Computed values

According to DFT (PBEsol), VO2 (#60) has a unit cell volume of 114.4 Å³, a number of atoms in the cell of 12 and a volume per atom of 9.529 Å³.
According to DFT (r2SCAN), KIrS2 (#166) has a unit cell volume (hexagonal axes) of 239.5 Å³, a number of formula units Z of 3 and a volume per atom of 19.96 Å³.
According to DFT (r2SCAN), Y4TaN5 (#79) has a unit-cell volume (20 atoms) of 273.8 Å³.
According to DFT (PBEsol), Rb3(OH)3·2H2O (Pm) has a conventional cell volume (Z = 1) of 185.5 Å³.
At the DFT (PBEsol) level, Cd3ZnSe4 (Amm2) shows a unit cell volume of 425.5 Å³, a number of formula units Z of 2 and a volume per atom of 26.59 Å³.
According to DFT (PBEsol), MnPt6Ni5 (#71) has a conventional cell volume (Z = 2) of 310.8 Å³ and a volume per atom of 12.95 Å³.
At the MACE-MPA-0 (machine-learned potential) level, HfRhGe (#189) shows a unit cell volume of 149.7 Å³ and a number of atoms in the cell of 9.
According to DFT (PBEsol), Y4BSeS2 (#10) has a unit cell volume of 166.5 Å³, a number of formula units Z of 1 and a volume per atom of 20.82 Å³.
According to optB88-vdW, LuNi2Si2 (#139) has a cell volume V (Z = 2) of 145.6 Å³ and a volume per atom of 14.56 Å³.
At the r2SCAN+D4 level, C4H6O2Te2 (P-1) shows a unit cell volume (28 atoms) of 371.7 Å³.
At the DFT (r2SCAN) level, Lu2Ni2O7 (#227) shows a unit-cell volume of 910.1 Å³, a number of atoms in the cell of 88 and a volume per atom of 10.34 Å³.
According to hybrid DFT (HSE06), CN (#58) has a volume of the unit cell (8 atoms) of 48.48 Å³.